With r2SCAN+rVV10, we obtain for trigonal KLaHgBr6 (P-31c) a d_NN(Hg–Br) of 2.82 Å, a d_NN(La–Br) of 2.95 Å and a d_NN(K–Br) of 3.23 Å.
Calculations on tetragonal GdCr4Al8 (I4/mmm) with r2SCAN meta-GGA yield a ⟨q_Bader⟩(Gd) of 1.43 e, a ⟨q_Bader⟩(Cr) of -0.49 e and a ⟨q_Bader⟩(Al) of 0.06 e.
Calculations on cubic Fr2AgAlF6 (Fm-3m) with r2SCAN meta-GGA yield a calculated electronic band gap of 4.03 eV.
Calculations on monoclinic HfZrVS6 (Cm) (ferromagnetic (001) planes stacked antiferromagnetically) with r2SCAN+D3(BJ) yield a volume of 21.1 Å3/atom.
Calculations on hexagonal LaRh6Ge4 (P-6m2) with r2SCAN meta-GGA yield a volume of 15.7 Å3/atom.
Calculations on a vertical Cu2WS4/HfNBr heterostructure of monolayers with r2SCAN+rVV10 with HSE06 band edges (remark: this method failed a lab check: barrier for holes) yield a valence band lineup (HfNBr measured from Cu2WS4) of -0.621 eV.
Calculations on substitutional Hf on the Ta site (site 3 of 3) in tetragonal Ta5Ru3 (P4/mmm) (substituted fraction x = 1/20) with HSE06 hybrid DFT yield a substitution energy E_sub of -0.65 eV.
Calculations on tetragonal LaAgCu2F8 (I-4) with r2SCAN+U yield a 3d orbital population per Cu atom (occupied states) of 9.1, a VBM-referenced center of mass of the occupied Cu 3d partial DOS of -3.96 eV, a 2p orbital population per F atom (occupied states) of 5.6 and a VBM-referenced center of mass of the occupied F 2p partial DOS of -3.77 eV.
With r2SCAN with HSE06 band edges, we obtain for the Ga3Nb–a-SiO2 interface (remark: a learned potential made the glass; doubtful) a Schottky barrier to the valence band of 4.939 eV.
Calculations on orthorhombic La3P2Te (Immm) with r2SCAN+rVV10 yield a bare intraband plasma frequency ħω_p of 3.60 eV, a minimum principal-axis bare plasma energy ħω_p,min of 3.50 eV, an energy of the lowest-lying plasmon of 1.18 eV, a transparency window width above the plasmon energy of 0.58 eV, a solar absorptance at zero transmittance of 65 % and a visible light transmittance of a 10 nm film of 52 %.
Calculations on orthorhombic Ba2Mn2O5 (Pbam) (600 K) with r2SCAN+U yield a heat-carrier mean free path (median) of 20 nm, a median group speed of heat-conducting phonon modes of 3.1 km s⁻¹ and a τ_median of heat-conducting phonons of 5.8 ps.
Calculations on hexagonal SrZnSi (P6_3/mmc) with r2SCAN meta-GGA yield a Tc with μ* = 0.10 of 0.00 K and a Tc with μ* = 0.16 of 0.00 K.
Calculations on rhombohedral La4Cd2TlIn (R-3m) with r2SCAN meta-GGA yield a 5p orbital population per In atom (occupied states) of 2.3 and a barycentre of the filled part of the In 5p band referenced to the Fermi energy of -1.30 eV.
Calculations on CoVO4 (P2/c) with SevenNet-l3i5 (machine-learned potential) (remark: without LO-TO splitting) yield an ω_max(Γ) of 778 cm-1.
With HSE06+BSE, we obtain for trigonal SrZrTeO6 (P312) (at 9 GPa) an electron–hole binding energy of the lowest direct excitonic state of 0.638 eV, a reflectivity at 589 nm of 11.13 % and an optical constant n at 589 nm of 2.002.
With r2SCAN meta-GGA, we obtain for orthorhombic Cu2AgGa (Pmmn) a bare intraband plasma frequency ħω_p of 7.78 eV, a minimum principal-axis bare plasma energy ħω_p,min of 6.85 eV, an energy of the lowest-lying plasmon of 12.93 eV, a plasmonic figure of merit −ε′/ε″ at 633 nm of 2.3, a solar absorptance at zero transmittance of 23 % and a visible light transmittance of a 10 nm film of 50 %.
With PET-OMat-S (machine-learned potential), we obtain for cubic Zr6CuZn (Pm-3) a volume of 20.5 Å3/atom.
Calculations on Ga4GeSb2Se (I-42m) with r2SCAN+rVV10 yield a single-axis rms displacement u_rms (Ga, 0 K) of 0.046 Å, a single-axis rms displacement u_rms (Ge, 0 K) of 0.043 Å, a single-axis rms displacement u_rms (Sb, 0 K) of 0.038 Å and a single-axis rms displacement u_rms (Se, 0 K) of 0.042 Å.
With r2SCAN shifted to the HSE06 gap, we obtain for trigonal HgCdZnF6 (P-31c) a refractive index extrapolated to infinite wavelength of 1.60, an electronic part of the relative permittivity (ε_el) of 2.57, an optical constant n at 589 nm of 1.62, a long-wavelength birefringence of 0.043, an optical birefringence at 589 nm of 0.046 and an Abbe number V_d of 46.
With r2SCAN with spin–orbit coupling, we obtain for electrons in the conduction band of stannite-type Cu2HgSnTe4 (remark: The undoped crystal's own electrons and holes change the coefficient by 10 μV/K or more up to 10¹⁹ per cm³ at 300 K, up to 10²⁰ at 600 K and up to 10²⁰ at 900 K, and the second set's often at heavier doping and lower temperature too. Those values hang on the overlap, and on giving electrons and holes the same relaxation time. r2SCAN can close a real gap. HSE06 gives these bands a gap of 0.19 eV) a maximum S²σ/τ at 300 K of 2.2 ×10¹⁰ W/(m K² s), a maximum S²σ/τ at 600 K of 8.2 ×10¹⁰ W/(m K² s) and a maximum S²σ/τ at 900 K of 16 ×10¹⁰ W/(m K² s).
With r2SCAN+rVV10, we obtain for monoclinic KCr5Te8 (C2/m) a shear modulus of 20.7 GPa, a Young's modulus of elasticity of 52.8 GPa, a Poisson's ratio of 0.27, a volumetric mass density of 5.82 g cm⁻³, a bulk modulus (K) of 38.0 GPa and an elastic anisotropy (universal index) of 0.40.
Calculations on monoclinic Sr2GaUO6 (P2_1/c) with r2SCAN+U shifted to the HSE06 gap yield a refractive index extrapolated to infinite wavelength of 1.98, an electronic part of the relative permittivity (ε_el) of 3.91, an optical constant n at 589 nm of 2.01, a long-wavelength birefringence of 0.012, an optical birefringence at 589 nm of 0.013 and an Abbe number V_d of 40.
With PBEsol+DMFT, we obtain for substitutional W on the Zr site (site 2 of 2) in tetragonal Zr4NbC5 (I4/mmm) (W doping level: 25%) a largest long-lived d-shell local moment in the paramagnetic state of 0.057 Bohr magnetons and a max. instantaneous d moment of 1.649 Bohr magnetons.
With r2SCAN+rVV10, we obtain for a cubic LaN(100)/cubic HfO2(110) stack a work per unit area to separate the interface into two free surfaces of 1.37 J/m^2, a closest atomic contact across the interface of 2.08 Å and an interfacial dipole of -0.46 eV.